PBE predicts that fluorite-type PtGa$_2$ (space group No. 225) has a cell volume V of 218.0 Å³ and a number of atoms in the cell of 12.
r2SCAN predicts that Ni9Si2Sb (space group P4/mmm) has a cell volume V of 133.4 Å³ and a number of formula units Z of 1.
PBEsol gives As2 Cu1 Lu1 Zn1 (space group No. 156) a cell volume V (5 atoms) of 92.24 Å³.
optB88-vdW predicts that Mo1 Nb2 W1 (space group No. 225) has a cell volume V of 272.0 Å³ and a number of formula units Z of 4.
PBEsol+U gives Mo1 O6 Rb1 S1 (space group No. 149) a cell volume V of 131.6 Å³, a number of atoms in the cell of 9 and a volume per atom of 14.62 Å³.
r2SCAN predicts that Au2 Mg1 Sr1 (space group No. 166) has a cell volume V (hexagonal axes, 12 atoms) of 297.4 Å³ and a volume per atom of 24.78 Å³.
vdW-DF3-opt2 predicts that strontium iodide (space group No. 164) has a cell volume V (3 atoms) of 133.0 Å³.
PBEsol gives Al4 Co1 Ni1 Rh2 (space group No. 123) a cell volume V of 99.41 Å³ and a number of atoms in the cell of 8.